First-principles data

sulvanite Cu3NbTe4 [P-43m], Te vacancy defect by r²SCAN+rVV10 with HSE06 band edges → unpaired-electron count n_unp at a net charge of +1 1, unpaired-electron count n_unp at a net charge of 0 0.00, unpaired-electron count n_unp at a net charge of -1 1
tetragonal AgAlCd2Te4 [I-42m], Cd vacancy defect by r²SCAN+rVV10 with HSE06 band edges (remark: further charges may be stable) → unpaired-electron count n_unp at a net charge of 0 0.00, unpaired-electron count n_unp at a net charge of -1 1, unpaired-electron count n_unp at a net charge of -2 0.00
alumotantite (AlO4Ta), Al interstitial by r²SCAN with HSE06 band edges (remark: further charges may be stable) → unpaired-electron count n_unp at a net charge of +3 0.00, unpaired-electron count n_unp at a net charge of +2 1
monoclinic F2NaO2V [P2_1], vanadium-on-Na antisite defect by r²SCAN with HSE06 band edges (remark: further charges may be stable) → unpaired-electron count n_unp at a net charge of +4 0.00, unpaired-electron count n_unp at a net charge of +3 1, unpaired-electron count n_unp at a net charge of +2 2
triclinic Li2O7W2 [P-1], O interstitial by r²SCAN with HSE06 band edges → unpaired-electron count n_unp at a net charge of +2 2, unpaired-electron count n_unp at a net charge of +1 1, unpaired-electron count n_unp at a net charge of 0 0.00, unpaired-electron count n_unp at a net charge of -2 0.00
monoclinic N3Sr2V [C2/c], O-on-N substitution, 8f lattice site located at 0.22, 0.34, 0.37 by r²SCAN with HSE06 band edges (remark: further charges may be stable) → unpaired-electron count n_unp at a net charge of +1 0.00, unpaired-electron count n_unp at a net charge of 0 1
cubic C [Fd-3m], substitutional Mg by r²SCAN with HSE06 band edges → unpaired-electron count n_unp at a net charge of +1 3, unpaired-electron count n_unp at a net charge of 0 2, unpaired-electron count n_unp at a net charge of -1 1, unpaired-electron count n_unp at a net charge of -2 0.00
rhombohedral BaF6Sn [R-3], Al-on-Sn substitution by r²SCAN with HSE06 band edges (remark: further charges may be stable) → unpaired-electron count n_unp at a net charge of 0 1, unpaired-electron count n_unp at a net charge of -1 0.00
reidite (ZrSiO4) [I41/a], Si on Zr's site by r²SCAN with HSE06 band edges (remark: further charges may be stable) → unpaired-electron count n_unp at a net charge of +3 1, unpaired-electron count n_unp at a net charge of +2 0.00, unpaired-electron count n_unp at a net charge of 0 0.00, unpaired-electron count n_unp at a net charge of -1 1, unpaired-electron count n_unp at a net charge of -2 0.00
tetragonal Se2Si [I4/mcm], Mn-on-Si substitution by r²SCAN+rVV10 with HSE06 band edges (remark: further charges may be stable) → unpaired-electron count n_unp at a net charge of 0 3, unpaired-electron count n_unp at a net charge of -1 4, unpaired-electron count n_unp at a net charge of -2 5
Sr4SbAsO [I4mm], As on O's site by r²SCAN+rVV10 with HSE06 band edges → unpaired-electron count n_unp at a net charge of +2 1, unpaired-electron count n_unp at a net charge of +1 0.00, unpaired-electron count n_unp at a net charge of 0 1, unpaired-electron count n_unp at a net charge of -1 0.00
monoclinic FO3SeY [P2_1/m], F-on-O antisite defect, Wyckoff 2e, x = 0.08, y = 0.25, z = 0.48 by r²SCAN with HSE06 band edges → unpaired-electron count n_unp at a net charge of +1 0.00, unpaired-electron count n_unp at a net charge of 0 1, unpaired-electron count n_unp at a net charge of -1 0.00